{"formula": "Co2(SeO3)F2", "sg": "Pnma", "xc": "r2SCAN+U", "50 K vibrational entropy [J/(mol K)]": 9.6, "100 K vibrational entropy [J/(mol K)]": 42.4, "200 K vibrational entropy [J/(mol K)]": 113.6, "298 K vibrational entropy [J/(mol K)]": 172.0, "600 K vibrational entropy [J/(mol K)]": 294.4, "1000 K vibrational entropy [J/(mol K)]": 392.8}
{"formula": "3R-MoTe₂", "xc": "r2SCAN+rVV10", "50 K vibrational entropy [J/(mol K)]": 12.6, "100 K vibrational entropy [J/(mol K)]": 37.8, "200 K vibrational entropy [J/(mol K)]": 78.6, "298 K vibrational entropy [J/(mol K)]": 105.9, "600 K vibrational entropy [J/(mol K)]": 156.6, "1000 K vibrational entropy [J/(mol K)]": 194.7, "experimental value": "MoTe2 (P63/mmc): standard entropy = 115.27 J/(mol K)"}
{"formula": "Ba₃Se₂S", "sg": "Immm, orthorhombic", "xc": "r2SCAN+rVV10", "50 K vibrational entropy [J/(mol K)]": 40.8, "100 K vibrational entropy [J/(mol K)]": 109.2, "200 K vibrational entropy [J/(mol K)]": 201.6, "298 K vibrational entropy [J/(mol K)]": 259.2, "600 K vibrational entropy [J/(mol K)]": 362.4, "1000 K vibrational entropy [J/(mol K)]": 438.0}
{"formula": "K₂HgSnSe₄ (potassium mercury tin selenide)", "sg": "I4̄2m, tetragonal", "xc": "r2SCAN+rVV10", "50 K vibrational entropy [J/(mol K)]": 66.4, "100 K vibrational entropy [J/(mol K)]": 155.2, "200 K vibrational entropy [J/(mol K)]": 275.2, "298 K vibrational entropy [J/(mol K)]": 350.4, "600 K vibrational entropy [J/(mol K)]": 488.0, "1000 K vibrational entropy [J/(mol K)]": 589.6}
{"formula": "TeSe5", "sg": "C2", "xc": "r2SCAN+rVV10", "50 K vibrational entropy [J/(mol K)]": 48.0, "100 K vibrational entropy [J/(mol K)]": 111.6, "200 K vibrational entropy [J/(mol K)]": 199.8, "298 K vibrational entropy [J/(mol K)]": 256.2, "600 K vibrational entropy [J/(mol K)]": 358.8, "1000 K vibrational entropy [J/(mol K)]": 435.0}
{"formula": "β-BaB₄O₇", "xc": "DFT (r2SCAN)", "50 K vibrational entropy [J/(mol K)]": 6, "100 K vibrational entropy [J/(mol K)]": 25, "200 K vibrational entropy [J/(mol K)]": 76, "298 K vibrational entropy [J/(mol K)]": 127, "600 K vibrational entropy [J/(mol K)]": 269, "1000 K vibrational entropy [J/(mol K)]": 402}